Computed values

At the HSE level, TbNbO4 (space group C2/c) (remark: 4f levels left out) shows a calculated E<sub>g</sub>^dir of 5.37 eV. According to r²SCAN, La<sub>5</sub>Pd<sub>2</sub>Ge (space group I4/mcm) has a formation enthalpy of -0.68 eV per atom. According to r²SCAN, Cu2GeS3 (space group Imm2) has a shear modulus of 35.8 GPa, an elastic modulus of 93.8 GPa, a Poisson coefficient of 0.31, a D<sub>calc</sub> of 4.47 g/cc, a bulk modulus B of 81.6 GPa and an A<sub>U</sub> of 0.91. In experiments on Cu2GeS3 (high-temperature, F-43m), the density is 4.45 g/cm³. At the r²SCAN level, Ni<sub>3</sub>Pt<sub>2</sub> (space group Pm) shows a volume scaling exponent of the magnetic moment of 0.75 and a bulk modulus B of 214 GPa. At the r²SCAN level, Mg<sub>2</sub>AuZn (space group P2<sub>1</sub>/m) shows a plasma frequency of 6.64 eV, an rms electron group velocity at E<sub>F</sub> of 10.3 ×10⁵ m/s, a product of electrical resistivity ρ and carrier mean free path λ of 12.2 ×10⁻¹⁶ Ω m², a lowest plasma frequency ω<sub>p</sub> of 5.88 eV, a max. plasma freq. of 7.83 eV and a resistivity scaling figure of merit ρλ for the best axis of 8.98 ×10⁻¹⁶ Ω m². According to r²SCAN, NiCu (space group P-3m1) has an average Bader charge of Ni of -0.01 e and an average Bader charge of Cu of 0.01 e. According to r²SCAN, Mn<sub>2</sub>CrVSe<sub>6</sub> (space group R3) (600 K) (remark: metallic, and in good metals electrons carry most of the heat; the lattice part leaves out scattering by electrons, so may be too high) has a lattice contribution to the thermal conductivity parallel to a of 2.2 W/mK, a b-direction phonon thermal conductivity k<sub>ph</sub> of 2.2 W/mK and a lattice thermal conductivity along the c axis of 2.9 W/mK. At the r2SCAN with HSE06 band edges level, the point defect Vac<sub>O</sub> in B-niobium pentoxide (space group C2/c) (8f lattice site located at 0.11, 0.45, 0.97) (remark: further charges may be stable) shows a trap level E<sub>t</sub> − E<sub>v</sub> (2+/+) of 3.44 eV and a trap depth E<sub>c</sub> − E<sub>t</sub> (2+/+) of 0.63 eV.